Calculated properties

LaPt3Se4 (Pm-3n, cubic)
functional: r²SCAN
unit cell volume: 350.6 Å³
number of formula units Z: 2

Ga2Al6P6BiSb (Cm, monoclinic)
functional: GFN1-xTB (tight binding)
unit-cell volume (32 atoms): 756.8 Å³

Bi2O2Se (I4/mmm)
functional: GGA-PBE
unit-cell volume (Z = 2): 191.3 Å³
volume per atom: 19.13 Å³

V2Nb5 (R-3m, rhombohedral)
functional: r²SCAN
unit cell volume (hexagonal axes, Z = 3): 350.8 Å³
volume per atom: 16.71 Å³

Mn3IrN (P6_3/mmc, hexagonal)
functional: r²SCAN
unit-cell volume: 120.5 Å³
number of atoms in the cell: 10

LiNbSe3 (C2/c, monoclinic)
functional: r²SCAN
volume of the unit cell: 444.2 Å³
number of atoms in the cell: 20

K2Na2Cu4TeSe3 (Cm, monoclinic)
functional: PET-OMAD-S+D3(BJ) (machine-learned potential)
volume of the unit cell: 500.0 Å³
number of formula units Z: 2

tin diselenide (Ibam, orthorhombic)
functional: PBE+D3(BJ)
cell volume V: 377.9 Å³
number of atoms in the cell: 12

Sr2HfSnO6 (P4/mmm, tetragonal)
functional: GGA-PBE
unit-cell volume: 140.4 Å³
number of atoms in the cell: 10
volume per atom: 14.04 Å³

Sn2S2SeTe (Cm, monoclinic)
functional: DFT-LDA
volume of the unit cell: 589.6 Å³
number of formula units Z: 4

Pd4SnPbGe2 (Cc)
functional: PET-OMAD-S (machine-learned potential)
volume of the conventional unit cell: 568.7 Å³
number of atoms in the cell: 32

Sr2AgMg (Amm2, orthorhombic)
functional: GGA-PBEsol
unit cell volume: 270.6 Å³
number of formula units Z: 2

AlMo2Mn (F-43m, cubic)
functional: PET-OMat-S (machine-learned potential)
remark: not the ground state
conventional cell volume: 233.3 Å³
number of formula units Z: 4

InGaSe3 (P2_1/m, monoclinic)
functional: r2SCAN+rVV10
volume of the conventional unit cell (10 atoms): 264.5 Å³
volume per atom: 26.45 Å³

Co7AgNi2 (P3m1, trigonal)
functional: r²SCAN
volume of the unit cell (Z = 1): 114.2 Å³

ZnAlPSe (Pca2_1, orthorhombic)
functional: r2SCAN+rVV10
cell volume V: 341.8 Å³
number of atoms in the cell: 16
volume per atom: 21.36 Å³

Be4BO4N (R3m, rhombohedral)
functional: HSE06+D3
volume of the conventional unit cell (hexagonal axes, Z = 3): 193.2 Å³

ScGe3O6H3 (R3m, rhombohedral)
functional: MACE-MPA-0 (machine-learned potential)
unit cell volume (hexagonal axes): 550.4 Å³
number of atoms in the cell: 39

calcium chloride (P-3m1, trigonal)
functional: PET-MAD-S 1.6+D3(BJ) (machine-learned potential)
cell volume V (Z = 1): 82.92 Å³

Cs2Pb2Br3Cl3 (Cm, monoclinic)
functional: PET-OMat-S (machine-learned potential)
conventional cell volume: 764.2 Å³
number of formula units Z: 2

ScGe3N5 (P2_1, monoclinic)
functional: r²SCAN
unit cell volume (18 atoms): 234.7 Å³

VCo6Ge6 (P6/mmm, hexagonal)
functional: PET-OMat-S (machine-learned potential)
unit-cell volume (13 atoms): 167.7 Å³

YSnPSe (R3m)
functional: r2SCAN+rVV10
unit cell volume (hexagonal axes): 303.8 Å³
number of formula units Z: 3

TaNbMn2Cr2 (Imm2)
functional: PET-OMat-S (machine-learned potential)
cell volume: 162.8 Å³
number of atoms in the cell: 12

MoPd7 (I4/mmm, tetragonal)
functional: GGA-PBEsol
volume of the conventional unit cell (16 atoms): 233.0 Å³

SnGe2STe2 (P-3m1)
functional: PET-MAD-S 1.6 (machine-learned potential)
unit cell volume: 156.1 Å³
number of atoms in the cell: 6

LuSF (P4/nmm)
functional: r²SCAN
conventional cell volume: 91.92 Å³
number of formula units Z: 2

SrPbSn2O6 (I4mm, tetragonal)
functional: GGA-PBE
unit-cell volume: 282.5 Å³
number of formula units Z: 2

La5Ge3N (P4/ncc, tetragonal)
functional: GGA-PBEsol
volume of the conventional unit cell (Z = 4): 932.0 Å³
volume per atom: 25.89 Å³

ZnGa2Se3Te (C2, monoclinic)
functional: DFT-LDA
cell volume (Z = 4): 692.6 Å³

Ba3La2(CO3)5F2 (C2/m, monoclinic)
functional: r²SCAN
cell volume V (108 atoms): 1452 Å³

Ba2ZnPAs (P2_1/m, monoclinic)
functional: r²SCAN
cell volume (Z = 2): 315.9 Å³